DFT results

Zn5TeSe4 (space group I-4m2) by r2SCAN+rVV10 → conventional cell volume (20 atoms) 470.2 Å³
C₆H₁₂ClNO₃ (space group No. 4) by r2SCAN+rVV10 → conventional cell volume (Z = 2) 390.5 Å³, volume per atom 8.490 Å³
BP (space group No. 194) by GFN1-xTB (tight binding) → conventional cell volume (4 atoms) 68.01 Å³, volume per atom 17.00 Å³
TaTiRh₂Cu₈ (space group No. 115) by PBEsol → conventional cell volume (Z = 1) 148.2 Å³
Li₂HgSiS₂Se₂ (space group No. 39) by HSE06 → conventional cell volume (Z = 4) 723.5 Å³
hcp Ru (space group P63/mmc) by r2SCAN+rVV10 → conventional cell volume (2 atoms) 26.78 Å³
V₂RuIrRh₈ (space group No. 12) by r2SCAN → conventional cell volume 326.0 Å³, number of formula units Z 2
TiRuNiAl (space group F-43m) by LDA → conventional cell volume 204.2 Å³, number of atoms in the cell 16